Calculated properties

compound & space group & case & theory & result \\
\hline
Cd2SeS & P3m1 & interstitial S & r²SCAN+rVV10 with HSE06 band edges & emission bandwidth at room temperature for electron capture by a center of charge +1 0.34 eV \\
Sc5Si3 & No. 193 & - & DFT-LDA & N(E) within ~0.4 eV of EF 0.718 states/eV per atom \\